Mg2P2Zn [P3m1] | r²SCAN with spin–orbit coupling | intrinsic a-axis thermopower at 900 K: -556 μV/K | intrinsic Seebeck coefficient along the c axis at 900 K: -91 μV/K